Within r2SCAN, Ba2NiRuTe6 (barium nickel ruthenium telluride) (P21, no. 4) (remark: the magnetic order is undecided) is found to have a net moment of 0.1 μB/formula unit.
PtMn intermetallic (P4/mmm, no. 123) was studied in MS2, where its net moment equals 0.00 μB/formula unit.
Within r2SCAN+rVV10, GeSe (Cmcm, no. 63) is found to have a magnetic moment per formula unit of 0.00 μB.
Within r2SCAN, alpha-Fe2O3 (R-3c) (remark: in its own antiferromagnetic order) is found to have a net moment of 0.00 μB/formula unit.
Cu2TiF6 (copper titanium fluoride) (P42/mnm, no. 136) was studied in r2SCAN, where its total magnetic moment equals 0.00 μB per formula unit.
Within r2SCAN+rVV10, Ba7AgSb2O2 (I4/mmm, no. 139) is found to have a total magnetic moment of 0.00 μB per formula unit.
LiCuZr2S4 (lithium copper zirconium sulfide) (C2/m, no. 12) was studied in r2SCAN, where its total magnetic moment equals 0.00 μB per formula unit.
Within r2SCAN, BaAlF5 (barium aluminum fluoride) (Cmcm, no. 63) is found to have a total magnetic moment of 0.00 μB/formula unit.
C15 ScAl2 (Fd-3m) was studied in r2SCAN, where its net moment equals 0.00 μB/formula unit.
Within r2SCAN, ZrCo2Be2 (I4/mmm) is found to have a net moment m per formula unit of 0.00 μ_B.
Within r2SCAN, ZnCoMnO3 (zinc cobalt manganese oxide) (Cc, no. 9) (remark: the magnetic order is undecided) is found to have a total magnetic moment per formula unit of 2.00 μB.
VMnFe2 intermetallic (Fm-3m, no. 225) was studied in PBE, where its net magnetic moment equals 4.3 μB/formula unit.
Within HSE06, GaAl3N4 (gallium aluminum nitride) (Pm, no. 6) is found to have a magnetic moment of 0.00 μB/formula unit.
Y2CrFe3Co2C2 (Fmmm, no. 69) was studied in HSE06 (remark: doubtful: the cell isn't fully relaxed; another spin order may be lower), where its magnetic moment equals 12.56 μB per formula unit.
Within r2SCAN+U, kieserite-type FeSO4·H2O is found to have a magnetic moment of 0.00 μB per formula unit.
Al15BN16 (P3m1, no. 156) was studied in r2SCAN, where its magnetic moment per formula unit equals 0.00 μB.
Within r2SCANh, La16Ir15SbO48 (P-1) is found to have a magnetic moment per formula unit of 0.00 μB.
Within r2SCAN+rVV10, Cs2CoVS4 (cesium cobalt vanadium sulfide) (Fddd, no. 70) is found to have a net moment per formula unit of 0.00 μB.
Within r2SCAN, AgCoHf2F11 (silver cobalt hafnium fluoride) (C2/m, no. 12) (remark: another spin order may be lower) is found to have a total magnetic moment per formula unit of 3.0 μB.
Within r2SCAN, ThMo2O8 (thorium molybdenum oxide) (P21/c, no. 14) is found to have a magnetic moment of 0.00 μB/formula unit.
Within r2SCAN, TiNi2Si2 (titanium nickel silicide) (P4/mbm, no. 127) is found to have a total spin moment of 0.00 μB per formula unit.
TlCuSe (P4/nmm) was studied in r2SCAN, where its magnetic moment per formula unit equals 0.00 μB.
FeCoSi2 (iron cobalt silicide) (P21, no. 4) was studied in PBE, where its total magnetic moment per formula unit equals 1.02 μB.
Within r2SCAN, GdCr2Ge2C (P4/mmm, no. 123) is found to have a net magnetic moment of 0.00 μB/formula unit.
Tl2PtI4Cl2 (P21/c) was studied in r2SCAN+rVV10, where its total magnetic moment per formula unit equals 0.00 μB.
ErZn5 (P6/mmm) was studied in PBE (remark: another spin order may be lower), where its total magnetic moment equals 2.50 μB per formula unit.
MnPd intermetallic (P4/mmm, no. 123) was studied in HSE06, where its magnetic moment equals 0.00 μB/formula unit.
B2 CoFe (Pm-3m) was studied in PBEsol, where its net magnetic moment equals 4.52 μB/formula unit.
TlF (thallium fluoride) (Pm-3m, no. 221) was studied in r2SCAN, where its total spin moment equals 0.00 μB/formula unit.
Within r2SCAN+rVV10, (BrCl)2(BrF3) (P1, no. 1) is found to have a total spin moment of 0.00 μB per formula unit.
C3HS5Cl (P1) was studied in r2SCAN, where its total magnetic moment per formula unit equals 0.00 μB.
CrMoB4 (chromium molybdenum boride) (P6/mmm, no. 191) was studied in HSE06 (remark: other calculations of this phase find no net moment), where its net magnetic moment equals 2.36 μB/formula unit.